Simulation summary

With PBEsol, we obtain for TaTi2Fe3Co3Si3 (Imm2) a unit cell volume (Z = 2) of 279.1 Å³. Calculations on CuMnTeO6 (Pc) with r2SCAN yield a volume of the unit cell (Z = 2) of 185.8 Å³ and a volume per atom of 10.32 Å³.